Calculated properties

Compound	Symmetry	Functional	Mean distance from Ge to its 6 nearest neighbours [Å]
Ge2MnTe4	C2/m	r²SCAN	2.973